Calculated properties

Q: What does r²SCAN give for tetragonal Li$_2$ZrTiO$_4$ [I-4m2, No. 119]?
A: The largest atomic moment is 0.84 μB, the magnetisation is 0.00 T, the size of the spin polarisation at Fermi level is 0.0 % and the lead of parallel spins over the best other order is -155 meV per magnetic atom.

Q: What does r2SCAN+rVV10 give for tetragonal Ag$_2$Hg(CN)$_2$Br$_2$ [P4mm, No. 99]?
A: The density is 4.55 g/cm³ and the cohesive energy is 3.70 eV/atom.

Q: What does r²SCAN give for hexagonal LuAcWO$_6$ [P-6c2, No. 188]?
A: The energy of formation is -3.22 eV per atom.

Q: What does r²SCAN give for Dy2CrGeO8 [I-4m2]?
A: The mean surface energy of the equilibrium shape is 0.87 J/m², the share of the equilibrium shape on its main form of face is 75 % and the flatness of the equilibrium shape is 1.

Task: estimate the r2SCAN+rVV10 result for cubic KLaPt$_4$ [F-43m, No. 216].
Answer: volume 19.4 Å³ per atom

Q: What does r²SCAN give for LiZn3 [Pm-3m]?
A: The net moment is 0.00 μB per atom.

Q: What does r2SCAN+U give for tetragonal K$_2$NaMnF$_6$ [I4/m, No. 87] (remark: the magnetic order is undecided)?
A: The largest atomic moment is 3.29 μB, the magnetisation is 0.33 T and the lead of parallel spins over the best other order is 0.0 meV per magnetic atom.

Q: What does r2SCAN+rVV10 give for RbBiMgPdO6 [P312]?
A: The volume is 17.1 Å³ per atom.

Task: estimate the r²SCAN result for EuBeF4 [I41/a].
Answer: energy of formation -3.83 eV per atom

Task: estimate the r²SCAN result for NiAs-type titanium monoselenide.
Answer: density 5.83 g/cm³, energy above competing phases 34 meV/atom, cohesive energy 4.85 eV/atom and states at Fermi level 0.56 per eV per atom

Task: estimate the r2SCAN+rVV10 result for orthorhombic K$_8$Li$_5$Be$_7$AlF$_{30}$ [Pmm2, No. 25] (remark: without LO-TO splitting).
Answer: top optical phonon 941 cm⁻¹

Q: What does r²SCAN give for orthorhombic LiC [Immm, No. 71]?
A: The density is 1.35 g/cm³ and the cohesive energy is 4.67 eV/atom.
Experimentally, it has a density of 1.3 g/cm³ (orthorhombic).